DFT-r2SCAN gives Li2TaNbO6 (space group P4mm) an E_coh (SOC) of 6.19 eV atom⁻¹. DFT-r2SCAN gives NiPtRhZn (space group F-43m) an E_coh (SOC) of 4.38 eV atom⁻¹. DFT-r2SCAN gives Na2PtRh2O6 (space group C2/m) an E_coh (SOC) of 4.35 eV atom⁻¹. DFT-r2SCAN gives HfZrO4 (space group P4/nbm) an E_coh (SOC) of 7.55 eV atom⁻¹. DFT-r2SCAN predicts that O25Ta9V (space group I-4) has an E_coh (SOC) of 7.14 eV atom⁻¹. DFT-r2SCAN predicts that K2N4PTa (space group I-4) has an E_coh (SOC) of 4.93 eV atom⁻¹. r²SCAN+rVV10 predicts that Cl6HfKLi (space group P-31c) has an E_coh (SOC) of 4.07 eV atom⁻¹. DFT-r2SCAN gives Ca5O15Ta4 (space group P-3c1) an E_coh (SOC) of 6.73 eV atom⁻¹. DFT-r2SCAN predicts that lanthanum hafnium oxide (space group Cmc2_1) has an E_coh (SOC) of 7.39 eV atom⁻¹.